DFT results

Lu2 O6 W1 (space group P212121), Zr_Lu defect, at (0.01, 0.1, 0.47) on Wyckoff site 4a, growth optimized to form this defect by r2SCAN with HSE06 band edges (remark: further charges may be stable) → E_form at the VBM (q = +1) -3.37 eV, E_form at the VBM (q = 0) 0.51 eV
chalcopyrite AgInSe2 (space group I-42d), Ag_In defect, at the chemical potential limit most favorable to the defect by r2SCAN+rVV10 with HSE06 band edges (remark: further charges may be stable) → E_form at the VBM (q = -1) 1.55 eV, E_form at the VBM (q = -2) 2.49 eV